DFT results

[phonons at Γ and the response to a field (r2SCAN+rVV10)] AuBI₄ (P-42c), temperature: 300, bands: hse06, carriers: holes, doping: 19: effective polar phonon energy = 6 meV